Calculated properties

formula & symmetry & method & unit cell volume (18 atoms) [Å³] \\
\hline
Cs2PdBr6 & I4/mmm & r2SCAN+rVV10 & 581.8 \\